Computed values

According to r2SCAN + spin-orbit coupling, Cu1 Fe1 Hf4 (#123) has a magnetocrystalline anisotropy K of 2.30 MJ/m³ and a magnetic anisotropy ΔE of 1.6 meV per magnetic atom.

According to r2SCAN + spin-orbit coupling, Fe1 Ru5 (#38) has a magnetocrystalline anisotropy K of 0.48 MJ/m³ and a magnetic anisotropy ΔE of 0.24 meV per magnetic atom.

According to r2SCAN + spin-orbit coupling, Mg1 Nb1 O6 Ru1 (#102) has a magnetocrystalline anisotropy K of -0.87 MJ/m³ and a magnetic anisotropy ΔE of -0.54 meV per magnetic atom.

According to r2SCAN + spin-orbit coupling, Au4 Fe1 Pd5 (#123) has a magnetocrystalline anisotropy K of -0.82 MJ/m³ and a magnetic anisotropy ΔE of -0.80 meV per magnetic atom.

According to r2SCAN + spin-orbit coupling, Ca1 Mn1 Se2 (#164) has a magnetocrystalline anisotropy K of 0.033 MJ/m³ and a magnetic anisotropy ΔE of 0.019 meV per magnetic atom.

At the r2SCAN + spin-orbit coupling level, α-MnMoO4 (C2/m) shows a magnetocrystalline anisotropy K of 0.059 MJ/m³ and a magnetic anisotropy ΔE of 0.032 meV per magnetic atom.

According to r2SCAN + spin-orbit coupling, Ba2 Fe1 Nb1 O6 (#164) has a magnetocrystalline anisotropy K of -0.031 MJ/m³, a magnetic anisotropy ΔE of -0.027 meV per magnetic atom and a spin part of the magnetisation of 0.14 T.

At the r2SCAN + spin-orbit coupling level, Cr1 Fe8 Sc3 (#160) shows a magnetocrystalline anisotropy K of 0.28 MJ/m³, a magnetic anisotropy ΔE of 0.033 meV per magnetic atom, an anisotropy field of 0.84 T, a dimensionless magnetic hardness (κ) of 0.71, an upper bound on (BH)_max of 142 kJ/m³ and a spin part of the magnetisation of 0.84 T.

According to r2SCAN + spin-orbit coupling, Pt1 Ru1 V2 (#12) has a magnetocrystalline anisotropy K of 0.086 MJ/m³ and a magnetic anisotropy ΔE of 0.015 meV per magnetic atom.

At the r2SCAN + spin-orbit coupling level, As1 Mn2 Pd9 (#123) shows a magnetocrystalline anisotropy K of -0.16 MJ/m³, a magnetic anisotropy ΔE of -0.088 meV per magnetic atom and a spin part of the magnetisation of 0.64 T.

According to r2SCAN + spin-orbit coupling, V4MoSb4 (I4/m) has a magnetocrystalline anisotropy K of -0.23 MJ/m³ and a magnetic anisotropy ΔE of -0.062 meV per magnetic atom.

According to r2SCAN + spin-orbit coupling, Hf2FeCu3Al2 (P3m1) has a magnetocrystalline anisotropy K of 0.33 MJ/m³ and a magnetic anisotropy ΔE of 0.25 meV per magnetic atom.

At the r2SCAN + spin-orbit coupling level, Ti4 V3 (#11) shows a magnetocrystalline anisotropy K of 0.086 MJ/m³ and a magnetic anisotropy ΔE of 0.020 meV per magnetic atom.

According to r2SCAN + spin-orbit coupling, ScHf2Co3 (P-3m1) has a magnetocrystalline anisotropy K of 0.55 MJ/m³, a magnetic anisotropy ΔE of 0.11 meV per magnetic atom, an anisotropy field of 5.3 T, a dimensionless magnetic hardness (κ) of 3.19, an upper bound on (BH)_max of 13 kJ/m³ and a spin part of the magnetisation of 0.26 T.

At the r2SCAN + spin-orbit coupling level, Hf3FeCo8 (R3m) shows a magnetocrystalline anisotropy K of 0.75 MJ/m³, a magnetic anisotropy ΔE of 0.082 meV per magnetic atom, an anisotropy field of 2.0 T, a dimensionless magnetic hardness (κ) of 1.01, an upper bound on (BH)_max of 183 kJ/m³ and a spin part of the magnetisation of 0.96 T.

According to r2SCAN + spin-orbit coupling, Cs2 Mn3 S4 (#72) has a magnetocrystalline anisotropy K of 0.16 MJ/m³ and a magnetic anisotropy ΔE of 0.078 meV per magnetic atom.

According to r2SCAN + spin-orbit coupling, YMg2Cr3S8 (R-3m) has a magnetocrystalline anisotropy K of -0.068 MJ/m³ and a magnetic anisotropy ΔE of -0.040 meV per magnetic atom.

At the r2SCAN + spin-orbit coupling level, Ni6 Pt1 Ru1 (#123) shows a magnetocrystalline anisotropy K of 2.82 MJ/m³, a magnetic anisotropy ΔE of 0.24 meV per magnetic atom, an anisotropy field of 7.9 T, a dimensionless magnetic hardness (κ) of 2.09, an upper bound on (BH)_max of 162 kJ/m³ and a spin part of the magnetisation of 0.90 T.

At the r2SCAN + spin-orbit coupling level, gamma-MnO(OH) shows a magnetocrystalline anisotropy K of 1.52 MJ/m³ and a magnetic anisotropy ΔE of 0.32 meV per magnetic atom.

According to r2SCAN + spin-orbit coupling, In3 Mn1 Pd4 (#123) has a magnetocrystalline anisotropy K of -0.082 MJ/m³, a magnetic anisotropy ΔE of -0.069 meV per magnetic atom and a spin part of the magnetisation of 0.37 T.

According to r2SCAN + spin-orbit coupling, TlCu2O2(SeO4)2 (C2/m) has a magnetocrystalline anisotropy K of 0.022 MJ/m³, a magnetic anisotropy ΔE of 0.016 meV per magnetic atom and a spin part of the magnetisation of 0.05 T.

At the r2SCAN + spin-orbit coupling level, Al1 Fe2 Mg1 Rh4 (#123) shows a magnetocrystalline anisotropy K of 0.14 MJ/m³, a magnetic anisotropy ΔE of 0.046 meV per magnetic atom, an anisotropy field of 0.35 T, a dimensionless magnetic hardness (κ) of 0.43, an upper bound on (BH)_max of 174 kJ/m³ and a spin part of the magnetisation of 0.97 T.

According to r2SCAN + spin-orbit coupling, Co5 Ir1 (#12) has a magnetocrystalline anisotropy K of 3.23 MJ/m³, a magnetic anisotropy ΔE of 0.28 meV per magnetic atom, an anisotropy field of 4.5 T, a dimensionless magnetic hardness (κ) of 1.13, an upper bound on (BH)_max of 636 kJ/m³ and a spin part of the magnetisation of 1.79 T.

According to r2SCAN + spin-orbit coupling, Hf2Co7 (Fmmm) has a magnetocrystalline anisotropy K of 2.24 MJ/m³, a magnetic anisotropy ΔE of 0.23 meV per magnetic atom, an anisotropy field of 5.7 T, a dimensionless magnetic hardness (κ) of 1.71, an upper bound on (BH)_max of 192 kJ/m³ and a spin part of the magnetisation of 0.98 T.

At the r2SCAN + spin-orbit coupling level, Al2 Ir2 Mn1 Ni2 Ti1 (#115) shows a magnetocrystalline anisotropy K of -0.12 MJ/m³, a magnetic anisotropy ΔE of -0.027 meV per magnetic atom and a spin part of the magnetisation of 0.53 T.

At the r2SCAN + spin-orbit coupling level, Ba2 Mn2 S5 (#12) shows a magnetocrystalline anisotropy K of 0.061 MJ/m³ and a magnetic anisotropy ΔE of 0.042 meV per magnetic atom.

According to r2SCAN + spin-orbit coupling, Cr1 F5 Sn1 (#71) has a magnetocrystalline anisotropy K of 0.026 MJ/m³ and a magnetic anisotropy ΔE of 0.018 meV per magnetic atom.

According to r2SCAN + spin-orbit coupling, V4Ru5Ga (P4/mmm) has a magnetocrystalline anisotropy K of 0.14 MJ/m³, a magnetic anisotropy ΔE of 0.029 meV per magnetic atom, an anisotropy field of 1.7 T, a dimensionless magnetic hardness (κ) of 2.05, an upper bound on (BH)_max of 8 kJ/m³ and a spin part of the magnetisation of 0.21 T.

According to r2SCAN + spin-orbit coupling, Al4 Mn1 Ru3 (#139) has a magnetocrystalline anisotropy K of 0.32 MJ/m³ and a magnetic anisotropy ΔE of 0.21 meV per magnetic atom.

According to r2SCAN + spin-orbit coupling, Co3 Pt13 (#38) has a magnetocrystalline anisotropy K of 0.73 MJ/m³, a magnetic anisotropy ΔE of 0.36 meV per magnetic atom, an anisotropy field of 3.1 T, a dimensionless magnetic hardness (κ) of 1.64, an upper bound on (BH)_max of 68 kJ/m³ and a spin part of the magnetisation of 0.58 T.

At the r2SCAN + spin-orbit coupling level, Cr1 Cu4 Pd5 (#123) shows a magnetocrystalline anisotropy K of -0.24 MJ/m³ and a magnetic anisotropy ΔE of -0.20 meV per magnetic atom.

At the r2SCAN + spin-orbit coupling level, Cl4 Cs2 Mn1 (#11) shows a magnetocrystalline anisotropy K of 0.0075 MJ/m³ and a magnetic anisotropy ΔE of 0.011 meV per magnetic atom.